{"compound": "Cu2CdGeTe3Se", "space_group": "Cm", "system": "hole-type charge carriers", "method": "r²SCAN+SOC", "remark": "The undoped crystal's own electrons and holes change the coefficient by 10 μV/K or more up to 10¹⁹ per cm³ at 300 K, up to 10²⁰ at 600 K and up to 10²⁰ at 900 K, and the second set's often at heavier doping and lower temperature too. Those values, of which some even have their sign reversed, hang on the gap, and on giving electrons and holes the same relaxation time. r2SCAN usually makes a gap too narrow. HSE06 gives these bands a gap of 0.52 eV", "thermopower at room temperature for a doping level of 1e+18 cm⁻³ [μV K⁻¹]": -2, "thermopower at room temperature for a doping level of 1e+19 cm⁻³ [μV K⁻¹]": 163, "thermopower at room temperature for a doping level of 1e+20 cm⁻³ [μV K⁻¹]": 96, "thermopower at room temperature for a doping level of 1e+21 cm⁻³ [μV K⁻¹]": 39}